DFT results

compound & functional & result \\
\hline
cubic Pd$_{16}$S$_7$(110)/cubic GaSb(110) interface & r²SCAN+rVV10 & shortest distance across 2.40 Å; interface dipole 0.50 eV \\
trigonal Sb$_2$Te(0001)/hexagonal AuSn(0001) interface & r²SCAN+rVV10 & shortest distance across 2.86 Å; contact potential -0.34 eV \\
cubic NiAl(110)/monoclinic ZnV$_2$O$_6$(001) interface & r²SCAN+rVV10 & shortest distance across 1.81 Å; interface dipole 0.28 eV \\
brownmillerite Ca$_2$Al$_2$O$_5$(010)/trigonal SiO$_2$(10-10) interface & r²SCAN+rVV10 & shortest distance across 1.60 Å \\
tetragonal WSi$_2$(001)/cubic CaO(100) interface & r²SCAN+rVV10 & shortest distance across 1.70 Å; interface dipole 2.77 eV \\
Pm-3m CoGa(110) on I4/mcm AgAuF4(110) & r²SCAN+rVV10 & shortest distance across 1.92 Å; interface dipole -1.00 eV \\
cubic SiC$_2$N$_4$(111)/rhombohedral Te$_4$O$_9$(0001) interface & r²SCAN+rVV10 & shortest distance across 1.65 Å \\
cubic ScAs(100)/tetragonal SrO$_2$(001) interface & r²SCAN+rVV10 & shortest distance across 1.80 Å; interface dipole 0.15 eV \\